We ran r²SCAN+rVV10 on Cs$_3$Pb$_2$I$_5$Br$_2$ in I4/mmm and found that its theoretical band gap is 2.05 eV. We ran r2SCAN on La$_3$Te$_2$S in P$\bar{3}$m1 (at 4 GPa) and found that its change in volume is -5.351 %. When Ba6IrAu3 in P21/c is calculated with r2SCAN, the states at the Fermi level per eV per atom of its element (Ba 5d) is 0.58, the states at the Fermi level per eV per atom of its element (Ir 5d) is 0.12 and the states at the Fermi level per eV per atom of its element (Au 5d) is 0.021. We ran r²SCAN+SOC on AuZn2Ga in P4/mmm and found that its formation energy is -0.10 eV/atom. When orthorhombic AgAlO$_2$ is calculated with r2SCAN, the rms displacement along one axis at 0 K (Ag) is 0.048 Å, the rms displacement along one axis at 0 K (Al) is 0.045 Å and the rms displacement along one axis at 0 K (O) is 0.058 Å. We ran r²SCAN+rVV10 on LaAuSb$_2$ in I4/mmm and found that its mean Bader charge (La) is 1.52 e, its mean Bader charge (Au) is -0.57 e and its mean Bader charge (Sb) is -0.48 e. When S substituting for P in Na$_3$BP$_2$ in P2$_1$/c (site 4e at 0.0 0.72 0.36, in the growth that favours it most) is calculated with r²SCAN with HSE06 band edges, the formation energy with Fermi level in mid gap is 1.67 eV. We ran r²SCAN+SOC on Ge$_2$Sb$_2$Se$_5$ in P$\bar{3}$m1 (remark: The undoped crystal's own electrons and holes change the coefficient by 10 μV/K or more up to 10²⁰ per cm³ at 300 K, up to 10²⁰ at 600 K and up to 10²⁰ at 900 K, and the second set's often at heavier doping and lower temperature too. Those values, of which some even have their sign reversed, hang on the overlap, and on giving electrons and holes the same relaxation time. r2SCAN can close a real gap. HSE06 gives these bands no gap) and found that its undoped Seebeck coefficient with scattering by density of states (600 K) is 1 μV/K and its undoped Seebeck coefficient with scattering by density of states (900 K) is 13 μV/K. We ran HSE06 on LaScCS in R3m (on the lattice of YScCS) and found that its theoretical band gap is 0.51 eV. When Cr$_2$TaNbC$_4$ in Imma (Imma order with 62% unlike pairs) is calculated with optPBE-vdW (remark: not the ground state), the net magnetic moment is 0.48 μB/atom. We ran HSE06 on CaScCu$_2$Pb$_2$ in P$\bar{3}$m1 (+1.5% biaxial strain in the (0001) plane) and found that its theoretical band gap is 0.00 eV. We ran r2SCAN on chalcopyrite ZnSiP$_2$ and found that its Frohlich mass (hole) is 0.41 m_e and its Frohlich mass (electron) is 0.39 m_e.